formula  space group  method  screened Coulomb parameter N(E_F)⟨W⟩_FS
HfNi3Ge2  C2/m  a calculation of the electrons' pair interaction (RPA screening on LDA's bands)  0.31